Computed values

Nd-Zn-Ga compound NdZn2Ga2 [I4/mmm] / anisotropic Eliashberg theory in r2SCAN / superconducting transition temperature from anisotropic Eliashberg theory with the r2SCAN functional 0.0 K
Nd2Pt3Sn5 [Cmc21] / anisotropic Eliashberg theory in r2SCAN / superconducting transition temperature from anisotropic Eliashberg theory with the r2SCAN functional 0.2 K